[SCAN+rVV10] diindium trisulfide (In2S3) in No. 60: unit cell volume (Z = 4) = 426.0 Å³, volume per atom = 21.30 Å³
[r2SCAN+U] AgFePt2O6 in Cmmm: unit cell volume (Z = 2) = 231.6 Å³
[r2SCAN+rVV10] Au5SbS4 in No. 2: unit cell volume (20 atoms) = 458.8 Å³
[mBEEF] Na3Sr3P2Sb in No. 189: unit cell volume = 246.1 Å³, number of atoms in the cell = 9
[r2SCAN+D3(BJ)-ATM] Cs2TeI6 in Fm-3m: unit cell volume (Z = 4) = 1629 Å³
[vdW-DF-C09] Ga4As3Sb in No. 38: unit cell volume = 396.4 Å³, number of formula units Z = 2
[DFT (PBEsol)] Rb2AgAuTe2 in No. 187: unit cell volume = 198.5 Å³, number of formula units Z = 1, volume per atom = 33.08 Å³
[PET-OMat-S (machine-learned potential)] Sc2ZnS in No. 63: unit cell volume (Z = 4) = 299.6 Å³